Computed values

Task: estimate the DFT (PBEsol) result for tetragonal calcium iridium silicide (CaIrSi₃) (space group I4mm).
Answer: density of states within about 0.2 eV of the Fermi energy 0.373 states/eV per atom, free-carrier plasma energy averaged over all directions 4.408 eV, basal-plane Drude plasma energy ħω_p 4.188 eV, Drude plasma energy ħω_p along the c axis 4.819 eV, orientation-averaged ρλ product 15.55 10⁻¹⁶ Ω m² and resistivity–mean free path product in the basal plane 17.28 10⁻¹⁶ Ω m²

Q: What does r2SCAN meta-GGA give for ZrNi2P2 (space group I4/mmm)?
A: The calculated band gap Eg is 0.00 eV.

Task: estimate the r2SCAN meta-GGA result for orthorhombic calcium manganese arsenide (Ca₂MnAs₂) (space group Cmc2₁).
Answer: largest atomic magnetic moment 4.04 Bohr magnetons, μ_0M_s 0.00 T and energy by which FM order is favored over the best competing order -113 meV per magnetic atom

Q: What does HSE06 hybrid DFT give for orthorhombic lithium copper oxide (LiCu₃O₂) (space group Pccm)?
A: The net spin moment is 0.00 μ_B/atom.